Computed values

crystal & symmetry & functional & result \\
\hline
Mg$_2$LaBiO$_6$ & #146 & MACE-MPA-0 (machine-learned potential) & unit-cell volume (hexagonal axes) 393.7 Å³; number of formula units Z 3; volume per atom 13.12 Å³ \\
GaAlP$_2$ & #156 & PET-OMat-S (machine-learned potential) & unit-cell volume 83.56 Å³; number of formula units Z 1 \\
ScRhZnAl & #216 & r2SCAN & unit-cell volume (Z = 4) 244.0 Å³ \\
CoPdPt$_3$Ni$_4$ & #42 & EAM (force field) & unit-cell volume 449.9 Å³; number of formula units Z 4 \\
IrPt4 & I4/m & vdW-DF-cx & unit-cell volume 149.5 Å³; number of atoms in the cell 10 \\
YInN2 & P4/mmm & PBEsol & unit-cell volume 54.25 Å³; number of formula units Z 1 \\
γ-VH2 & Fm-3m & PBEsol & unit-cell volume 72.25 Å³; number of atoms in the cell 12 \\
CaRuSiSe$_5$ & #1 & r2SCAN & unit-cell volume 1959 Å³; number of formula units Z 10 \\
PtSe$_2$ & #166 & r²SCAN+rVV10 & unit-cell volume (hexagonal axes, Z = 3) 203.8 Å³ \\
KSiB$_6$P & #160 & r²SCAN+rVV10 & unit-cell volume (hexagonal axes) 345.3 Å³; number of atoms in the cell 27 \\
CaClBr & #11 & PBEsol & unit-cell volume (6 atoms) 164.7 Å³ \\
RuInGa$_2$ & #136 & r2SCAN & unit-cell volume (Z = 4) 302.6 Å³ \\